DFT results

Crystal, Symmetry, Theory, Remark, Result
CoCrTeO6, P-31c, r²SCAN+U, "has imaginary modes; may be too low, without LO-TO splitting", highest lattice vibrational frequency 679 1/cm
Sr4FePtO8, #65, r²SCAN+U, "may be too low, without LO-TO splitting", highest lattice vibrational frequency 658 1/cm
In2HfSe3, #11, r²SCAN+rVV10, "may be too low, without LO-TO splitting", highest lattice vibrational frequency 210 1/cm
LaIrIn5, #123, r²SCAN, -, highest lattice vibrational frequency 183 1/cm; centroid of the phonon DOS 108 1/cm; Debye temperature from the mean phonon frequency 206 K; maximum phonon gap width Δω_max 0 1/cm; E_ZPE 20.0 meV atom⁻¹; mass-specific isochoric heat capacity at 298 K 0.188 J g⁻¹ K⁻¹
CaAu3Al7, #167, r²SCAN, -, highest lattice vibrational frequency 355 1/cm; centroid of the phonon DOS 198 1/cm; Debye temperature from the mean phonon frequency 379 K; maximum phonon gap width Δω_max 15 1/cm; E_ZPE 36.7 meV atom⁻¹; mass-specific isochoric heat capacity at 298 K 0.307 J g⁻¹ K⁻¹
Sr4IrO6, #167, r²SCAN, "may be too low, without LO-TO splitting", highest lattice vibrational frequency 585 1/cm
CoZr2S4, #8, r²SCAN, "may be too low, without LO-TO splitting", highest lattice vibrational frequency 423 1/cm
FeCoP, #62, r²SCAN, -, highest lattice vibrational frequency 480 1/cm; centroid of the phonon DOS 274 1/cm; Debye temperature from the mean phonon frequency 526 K; maximum phonon gap width Δω_max 43 1/cm; E_ZPE 51.0 meV atom⁻¹; mass-specific isochoric heat capacity at 298 K 0.439 J g⁻¹ K⁻¹
Sc2RuAl3, #194, r²SCAN, -, highest lattice vibrational frequency 477 1/cm; centroid of the phonon DOS 227 1/cm; Debye temperature from the mean phonon frequency 435 K; maximum phonon gap width Δω_max 25 1/cm; E_ZPE 42.1 meV atom⁻¹; mass-specific isochoric heat capacity at 298 K 0.493 J g⁻¹ K⁻¹
BaPd(SO4)2, C2/m, r²SCAN, -, highest lattice vibrational frequency 1288 1/cm; highest LO phonon frequency at Γ 1288 1/cm; centroid of the phonon DOS 472 1/cm; Debye temperature from the mean phonon frequency 906 K; maximum phonon gap width Δω_max 245 1/cm; E_ZPE 87.8 meV atom⁻¹
La3NiPd2Sn3, #189, r²SCAN, -, highest lattice vibrational frequency 189 1/cm; centroid of the phonon DOS 107 1/cm; Debye temperature from the mean phonon frequency 206 K; maximum phonon gap width Δω_max 19 1/cm; E_ZPE 20.0 meV atom⁻¹; mass-specific isochoric heat capacity at 298 K 0.210 J g⁻¹ K⁻¹